1. Hf2 Ir9 Zr1 (space group P4/mmm), substitutional Pd impurity at the Ir site (site 3 of 4), 2.78% Pd substitution: HSE06 (remark: doubtful: the k-mesh, or the interpolation on it, may be too coarse) density of states N(E) averaged over approximately E_F ± 0.4 eV 0.465 states/eV per atom
2. Cr4 La1 Mn3 O12 (space group Im-3): r2SCAN+U mean on-site interatomic force constant (IFC) for La 194 N/m, mean on-site interatomic force constant (IFC) for Mn 293 N/m, mean on-site interatomic force constant (IFC) for Cr 368 N/m, mean on-site interatomic force constant (IFC) for O 227 N/m
3. Al2 Se2 Te1 (space group I4_1md): r2SCAN+rVV10 B_0 28 GPa
4. Eu2 Ni1 O5 Ra1 (space group Immm): r2SCAN+U V/N 14.5 Å3/atom
5. C1 Hf1 Sb1 Ti1 (space group P6_3mc): r2SCAN interband part of Im ε(ω) at a photon energy of 0.5 eV 48, interband part of Im ε(ω) at a photon energy of 0.75 eV 34, interband part of Im ε(ω) at a photon energy of 1 eV 27, interband part of Im ε(ω) at a photon energy of 1.25 eV 27, interband part of Im ε(ω) at a photon energy of 1.5 eV 25, interband part of Im ε(ω) at a photon energy of 2 eV 20
6. Bi1 Li3 Mn1 O6 (space group C2): r2SCAN+U energy separation to the next valence band of the same spin 0.01 eV
7. ordered Ba0.5Ca0.5Sb2(001) surface (space group Pm), terminated by a half-occupied layer of Ba over Sb: r2SCAN+rVV10 vacuum work function 1.70 eV
8. zinc orthosilicate phase II: r2SCAN specific heat c_v at 298 K 0.549 J/g·K
9. ilmenite-type lithium metaniobate (space group R-3), sheared by +4.5% between the [1-100] and [11-20] axes: HISS lowest optical phonon frequency at Γ (imaginary shown as negative) 139.0 cm-1
10. B4 Fe1 Hf1 (space group Cmmm): r2SCAN 5d orbital population per Hf atom (occupied states) 2.9, Hf 5d-band center vs. E_F (occupied states) -4.71 eV, 3d orbital population per Fe atom (occupied states) 6.8, Fe 3d-band center vs. E_F (occupied states) -2.56 eV, 2p orbital population per B atom (occupied states) 2.6, B 2p-band center vs. E_F (occupied states) -5.72 eV
11. Ge1 Ni5 Ti1 (space group P4/mmm): r2SCAN B_0 189 GPa
12. Sc1 Se6 Tl3 U2 (space group C2/m): r2SCAN+rVV10 size of the spin moment per uranium atom with spin-orbit interaction included 2.42 μB
13. La1 Sc1 Si1 (space group I4/mmm): r2SCAN EFG tensor eigenvalue V_zz for La 1.36 ×10²¹ V/m², quadrupole asymmetry parameter for lanthanum 0.00, absolute value of eQV_zz/h at the lanthanum nucleus 6.78 MHz, maximum lanthanum nuclear quadrupole resonance (NQR) frequency 1.45 MHz, EFG tensor eigenvalue V_zz for Sc 1.94 ×10²¹ V/m², quadrupole asymmetry parameter for scandium 0.31
14. ScPt3Al2 (space group P4/mmm), on the lattice of ScIr3Al2: OFR2 density of states N(E) averaged over approximately E_F ± 0.2 eV 0.388 states/eV per atom
15. YbPd(110) (Pm-3m)/La2O2Se(01-11) (P-3m1) interface: r2SCAN+rVV10 shortest interfacial contact distance 2.26 angstrom, interface dipole 0.99 eV
16. vanadium(II) selenide (VSe) (space group P6_3/mmc), (11-20) face, terminated by Se over V, from the bulk band edges: HSE06 surface ionization potential 5.64 eV
17. Er1 Li3 Pm2 Se6 (space group C2/m): r2SCAN out-of-plane hole effective mass (⊥ ab) 0.34 m0, effective hole mass parallel to b 1.9 m0, hole effective mass along the a axis 1.9 m0
18. La3Co2Ga3 (space group C2/m), (010) surface, 4.4 Å film: HSE06 calculated electronic band gap 0.00 eV
19. W3Mo (space group Cm): r2SCAN V/N 15.8 Å3/atom
20. N3 Sc2 Zr2 (space group C2/m), neutral Sc vacancy, Sc-rich regime: r2SCAN defect formation energy without geometry optimisation 5.44 eV, change in net magnetic moment 0.0 μB
21. KRuO3 (space group Pm-3m): r2SCAN D_calc 5.35 g/cm³, energy relative to the most stable decomposition products 69 meV atom⁻¹, E_coh 4.50 eV atom⁻¹
22. Cs3PuO4(OH)2·3H2O (space group C2/c): r2SCAN+U magnetic moment per atom 0.05 μB per atom
23. LuNiSi3 (space group Cmmm): r2SCAN+D4 unit cell dimension a 3.865 angstrom, b-axis length 20.701 angstrom, cell parameter along the c axis 3.867 angstrom
24. Ba1 Ge2 Pd5 (space group Immm): r2SCAN width of the hyperbolic frequency range 0.00 eV, average imaginary part of the interband relative permittivity (800–2500 nm) 30